DFT results

CaLaCu4 (Imm2) by GGA-PBEsol => cell volume V 221.2 Å³, number of atoms in the cell 12
Al5AsTe2Se2 (Immm) by optB88-vdW => cell volume V 448.3 Å³, number of atoms in the cell 20
Al3P2Sb (Imm2) by GGA-PBEsol => cell volume V 276.5 Å³, number of atoms in the cell 12
UScC2 (R-3m) by r2SCAN meta-GGA => cell volume V (hexagonal axes) 173.6 Å³, number of formula units Z 3, volume per atom 14.47 Å³